Computed values

When BiGaO3 (Cm) is calculated with r2SCAN meta-GGA, the cell volume V is 130.7 Å³, the number of atoms in the cell is 10 and the volume per atom is 13.07 Å³.